| Compound | Symmetry | Functional | max. AOFM for longitudinal acoustic waves [10⁻¹⁵ s³/kg] | Maximum Brillouin figure of merit n⁷p²/(ρv) [10⁻⁹ m² s/kg] | dn_avg/dP [10⁻³ per GPa] | Stress-optical constant C<sub>max</sub> [per TPa] |
|---|---|---|---|---|---|---|
| Sr2Zr7O16 | R-3 | r2SCAN+rVV10 | 0.31 | 32.2 | 0.21 | 4.43 |
| orthorhombic MgGeN<sub>2</sub> | - | r2SCAN+rVV10 | 2.05 | 46.0 | -3.27 | 4.28 |
| Ga<sub>3</sub>AlP<sub>4</sub> | I-42m, no. 121 | r2SCAN+rVV10 | 10.57 | 13.6 | -6.68 | 17.5 |